hafnium niobium phosphide Hf₂Nb₃P₂ (space group C2/m, #12)
functional: DFT (r2SCAN)
formation enthalpy: -0.87 eV per atom

Mg14MnFeO16 (space group Pmmm)
functional: r2SCAN+U
formation enthalpy: -2.87 eV per atom

Ru-Ni compound Ru₅Ni₃ (space group P3m1, #156)
functional: DFT (PBEsol)
formation enthalpy: 0.09 eV per atom

Mg-Zr compound MgZr (space group P4/nmm, #129)
functional: DFT (r2SCAN)
formation enthalpy: -0.02 eV per atom

Ti2PdSi2 (space group P4/mbm)
functional: DFT (PBEsol)
formation enthalpy: -0.87 eV per atom

Sr-Ca-Zn compound Sr₂CaZn₂ (space group I4/mmm, #139)
functional: DFT (r2SCAN)
formation enthalpy: -0.16 eV per atom

Ba8Pt2AuIn (space group P2/m)
functional: DFT (r2SCAN)
formation enthalpy: -0.55 eV per atom

Hf-Au compound HfAu₃ (space group Pmmn, #59)
functional: r2SCAN+rVV10, corrected for spin-orbit coupling
formation enthalpy: -0.54 eV per atom

titanium gallium silicide Ti₂GaSi (space group Amm2, #38)
functional: DFT (r2SCAN)
formation enthalpy: -0.64 eV per atom

C₁₃H₁₅ClMoO₃ (space group P1̄, #2)
functional: r2SCAN+rVV10
formation enthalpy: -0.29 eV per atom

NaCr₄Ru(CO)₂₀(C₂HNF₂)₃(CN)F₂ (space group P1, #1)
functional: r2SCAN+rVV10
formation enthalpy: -0.73 eV per atom

Zn-Ga-Mg compound Zn₂GaMg (space group Pmma, #51)
functional: DFT (LDA)
remark: doubtful: it includes the strain energy of another functional's geometry
formation enthalpy: -0.05 eV per atom

copper titanium selenide Cu₄TiSe₄ (space group I4̄2m, #121)
functional: DFT (r2SCAN)
formation enthalpy: -0.59 eV per atom

Y₆Si₂BiSe₃ (space group C2/m, #12)
functional: r2SCAN+rVV10
formation enthalpy: -1.55 eV per atom

Mo-Cu-Pt compound Mo₄CuPt₃ (space group Amm2, #38)
functional: DFT (LDA)
remark: doubtful: it includes the strain energy of another functional's geometry
formation enthalpy: -0.19 eV per atom

NiPS3 (space group C2/m)
functional: r2SCAN-L
formation enthalpy: -0.36 eV per atom